DFT results

Compound & Space group & Functional & Calculated band gap [eV] \\
\hline
SrCuP & P6_3/mmc, hexagonal & HSE06 & 0.58 \\